mBEEF gives Sr2PtAgN (P4/mmm) a unit cell volume of 114.6 Å³ and a number of formula units Z of 1.

PET-OMAD-S (machine-learned potential) gives Ba2MgCu3Sb4 (P-4m2) a unit cell volume (10 atoms) of 240.2 Å³.

vdW-DF2 predicts that Ba2NCl (R-3m) has a unit cell volume (hexagonal axes) of 354.3 Å³ and a number of formula units Z of 3.

r2SCAN+rVV10 predicts that Cs3Rb2KH6 (C2/m) has a unit cell volume (24 atoms) of 667.9 Å³.

r2SCAN+rVV10 gives La3SnC (Pm-3m) a unit cell volume of 140.7 Å³, a number of atoms in the cell of 5 and a volume per atom of 28.14 Å³.

PBEsol gives MgIn2O4 (Cmce) a unit cell volume (28 atoms) of 343.4 Å³.

PBEsol predicts that HfIr2In (P4/mmm) has a unit cell volume (Z = 1) of 66.65 Å³ and a volume per atom of 16.66 Å³.

r2SCAN gives Ca5PtAg2 (Pbam) a unit cell volume of 459.0 Å³ and a number of atoms in the cell of 16.

PET-MAD-S 1.6 (machine-learned potential) predicts that LaIrCu (Imma) has a unit cell volume (12 atoms) of 218.2 Å³ and a volume per atom of 18.19 Å³.

r2SCAN predicts that KCaCo4As4 (P4/mmm) has a unit cell volume (Z = 1) of 182.3 Å³.

r2SCAN predicts that MgLa2HfO6 (R-3) has a unit cell volume (hexagonal axes, 30 atoms) of 392.1 Å³.

r2SCAN gives TaV3Ru2B4 (Amm2) a unit cell volume (20 atoms) of 209.4 Å³.

r2SCAN predicts that WRu (C2/m) has a unit cell volume (8 atoms) of 118.6 Å³.

PBEsol predicts that GaAl2Sb3 (P3m1) has a unit cell volume (Z = 1) of 173.8 Å³.

r2SCAN predicts that KSc2HfTaN5 (R3m) has a unit cell volume (hexagonal axes, 30 atoms) of 372.6 Å³.

r2SCAN predicts that LaSc8Mg23 (P4/mmm) has a unit cell volume of 745.0 Å³ and a number of atoms in the cell of 32.